DFT results

1. MgMoAu₂ (space group No. 123): PBEsol energy of formation -0.11 eV/atom
2. InAl₂P₂Sb (space group No. 8), +1.2% uniaxial strain along [100]: r2SCAN lowest optical phonon at the zone centre (negative if imaginary) 72.68 cm⁻¹, mean lattice thermal conductivity at 300 K 22.22 W/(m K), mean lattice thermal conductivity at 300 K with a single isotope of each element 22.39 W/(m K)
3. MnSbS₃ (space group No. 62): r2SCAN+rVV10 states at the Fermi level per eV per atom of its element (Mn 3d) 0.16, states at the Fermi level per eV per atom of its element (Sb 5s) 0.003, states at the Fermi level per eV per atom of its element (Sb 5p) 0.028, states at the Fermi level per eV per atom of its element (S 3p) 0.084
4. ThCr2Si2-type SrRh₂As₂: r2SCAN elastic constant (C11) 155 GPa, elastic constant (C12) 60.2 GPa, elastic constant (C13) 67.0 GPa, elastic constant (C33) 90.7 GPa, elastic constant (C44) 21.9 GPa, elastic constant (C66) 64.0 GPa
5. Na2FeGeS4 (space group I-4): r2SCAN net moment 0.50 μB/atom
6. Cd2SiS4 (space group I-42m), +3% uniaxial strain along [100]: r2SCAN energy relative to the unstrained cell 2.103 meV/atom, uniaxial stress, positive in tension 0.939 GPa
7. InYGa (space group No. 189): PBEsol theoretical band gap 0.00 eV
8. Hf8Fe3Ni (space group P422): optB88-vdW volume 18.0 Å³/atom
9. TaNb2Te6 (space group C2/m): r2SCAN+rVV10 elastic constant (C44) 32.7 GPa, elastic constant (C55) 21.1 GPa, elastic constant (C66) 33.5 GPa, elastic constant (C15) 2.1 GPa, elastic constant (C25) 6.5 GPa, elastic constant (C35) 23.6 GPa
10. Fddd TiSi2(111) on C2/m Ga2O3(100): r2SCAN+rVV10 (remark: this method failed a lab check: work of separation) work of separation 0.471 J/m²
11. AuF₄ (space group No. 43): r2SCAN nearest neighbours (Au–F) 1.89 Å
12. BiReO₄ (space group No. 63): r2SCAN elastic constant (C44) 34.3 GPa, elastic constant (C55) 82.5 GPa, elastic constant (C66) 60.8 GPa